Simulation summary

LiSnF<sub>5</sub> (C2/c, monoclinic); DFT-HSE06; computed energy gap 6.89 eV
Cu2Mg28GaAlO32 (Cmmm); r2SCANh; computed energy gap 2.06 eV